Computed values

## NiMn2NbO6 [P1]
r2SCAN+rVV10 results
remark: other calculations of this phase find no net moment
net moment: 1.0 μB/formula unit